Formula & Symmetry & Case & Theory & Remark & Result \\
\hline
YRu2AlSi & I4mm & - & MS2 & - & calculated band gap 0.00 eV \\
BaLaPd2As2 & P-3m1 & - & HSE06 & - & calculated band gap 0.00 eV \\
TaMoRh6 & P4/mmm & - & r2SCAN & - & mean Bader basin volume (Ta) 12.2 Å³; mean Bader basin volume (Mo) 12.6 Å³; mean Bader basin volume (Rh) 14.9 Å³ \\
C14H12BF2NO2 & Cc & - & r2SCAN+rVV10 & - & mean electron effective mass 12.00 m_e \\
Ca3AsCl3 & Pm-3m & - & r2SCAN + spin-orbit coupling & - & conduction spin splitting coefficient α 0.00 eV Å \\
Zn(N3)2 & P21/c & C on N's site, site 4e at 0.41 0.57 0.82 & r2SCAN+rVV10 with HSE06 band edges & - & zero phonon line (electron capture at charge 0) 3.39 eV; relaxation energy (electron capture at charge 0) 0.73 eV; mean phonon energy (electron capture at charge 0) 63 meV; lower bound on the Huang Rhys factor (electron capture at charge 0) 11.6; classical barrier to nonradiative capture (electron capture at charge 0) 2.44 eV; emission peak if radiative (electron capture at charge 0) 2.66 eV \\
CaFeGaO4(001) slab & Cmcm & terminated by a half-occupied layer of CaO2, with FeGaO2, CaO2, FeGaO2, CaO2, FeGaO2, CaO2 and FeGaO2 beneath, from the bulk band edges & r2SCAN+U & - & surface electron affinity 1.55 eV \\
2H-MoTe2 & P63/mmc & - & vdW-DF3-opt2 & - & hole mass (harmonic mean over directions) 1.355 m_e \\
Hf3CBi & Cmcm & - & r2SCAN & - & bulk modulus 125 GPa \\
a-Si0.73Al0.17Ti0.1O1.1N0.54 & - & - & HSE06 & a learned potential made the glass & calculated gap with tail states 3.323 eV \\
SrCaPd & P21/m & - & r2SCAN+rVV10 & - & resistivity times mean free path along worst axis 35.4 ×10⁻¹⁶ Ω m²; spin polarisation of current -3 % \\
BeSe & F-43m & temperature: 300 & Boltzmann equation in PET-MAD, on a structure that the potential relaxed and DFT didn't & - & share of the lattice thermal conductivity that is tunnelling between modes at 300 K by the Boltzmann equation in a learned potential 0.49 %; share of the heat-carrying phonons' scattering that is by four-phonon collisions at 300 K by the Boltzmann equation in a learned potential 8.7 %; free path beyond which half of the heat is carried at 300 K by the Boltzmann equation in a learned potential 132.1 nm; lattice thermal conductivity along a at 300 K by the Boltzmann equation in a learned potential 103.67 W/(m K); lattice thermal conductivity along b at 300 K by the Boltzmann equation in a learned potential 103.67 W/(m K); lattice thermal conductivity along c at 300 K by the Boltzmann equation in a learned potential 103.67 W/(m K) \\